Computed values

According to PBEsol, with HSE06's band energies, RbRhTe2 [No. 166] (carriers: electrons) has an electron mobility from full matrix elements, along the best axis of 1400 cm²/(V s), an electron mobility in the basal plane, where the crystal is tetragonal, trigonal or hexagonal of 1400 cm²/(V s), an electron mobility along c, where the crystal is tetragonal, trigonal or hexagonal of 290 cm²/(V s), a weighted electron mobility of 850 cm²/(V s), a momentum relaxation time of electrons of 150 fs and a size of the Seebeck coefficient with 10¹⁸ electrons per cm³, by that model of 400 μV/K.